| compound | space group | case | theory | theoretical band gap [eV] | expt. |
|---|---|---|---|---|---|
| K2AsS3 | C2/m, no. 12 | - | an optimally tuned hybrid with spin-orbit coupling | 4.12 | - |
| Ir6ZrHf2Sc3 | C2/m, no. 12 | - | DFT-HSE06 | 0.00 | - |
| AlZnZr2 | I4/mmm, no. 139 | - | DFT-HSE06 | 0.00 | - |
| La23CmCu24Bi32 | I-4 | - | DFT-HSE06 | 0.51 | - |
| KBr2Cl6 | C2/c | - | DFT-HSE06 | 0.00 | - |
| GeWF6 | R-3 | - | r2SCAN+U | 2.20 | - |
| Pb2AlNaO6 | R3, no. 146 | - | GW (G0W0@HSE06) | 2.17 | - |
| PuNa3S4 | P2/c, no. 13 | - | DFT-r2SCAN | 0.32 | - |
| AuBGeS4 | I-4 | - | MS0 | 1.48 | - |
| Sn4GeSiC2 | Pm, no. 6 | +4.5% uniaxial strain along [100] | DFT-PBEsol | 0.00 | - |
| NaCl-type strontium oxide | - | - | DFT-HSE06 | 4.79 | band gap 5.8 eV |
| In2NiY | Cmcm, no. 63 | - | SCAN | 0.00 | - |
| chalcopyrite-ordered GaSb0.5As0.5 | - | - | DFT-HSE06 | 1.07 | GaSb0.5As0.5 (alloy, F-43m): band gap 0.81 eV |
| MoTa7 | P4/mmm, no. 123 | -1% biaxial strain in the (001) plane | DFT-PBEsol | 0.00 | - |
| Ir3Te2 | R32, no. 155 | - | DFT (LDA) | 0.00 | - |
| TiHf3Sc4N8 | R-3m, no. 166 | - | DFT-r2SCAN | 0.00 | - |
| HgCd2Mg2Te5 | Cm, no. 8 | +2% biaxial strain in the (001) plane, other dimensions held | TPSS | 1.03 | - |
| NiPSe | P2_13, no. 198 | - | DFT-HSE06 | 0.00 | - |
| Ba2LuHfHO5 | Cmcm | - | DFT-r2SCAN | 4.08 | - |
| Ag2Cr2O7 (silver(I) dichromate) | P-1, no. 2 | - | DFT-HSE06 | 2.45 | - |
| MgNaRbCl4 | P2_1/m, no. 11 | - | DFT-HSE06 | 6.27 | - |
| ordered Ir3Si0.5Ge0.5 | I-42m, no. 121 | +1.5% uniaxial strain along [001] | DFT-PBEsol | 0.00 | - |
| ottemannite Sn2S3 | Pnma | -1.5% biaxial strain in the (001) plane, other dimensions held | DFT-HSE06 | 1.11 | unstrained Sn2S3 (Pnma): band gap 1.09 eV |
| Au5Ag5Pt2 | Pmmm, no. 47 | -2% uniaxial strain along [010] | vdW-DF-C09 | 0.00 | - |